Calculated properties

1. Pd2Cu11Zn7 (space group Pmmm), (501) surface: r2SCAN meta-GGA vacuum work function 4.78 eV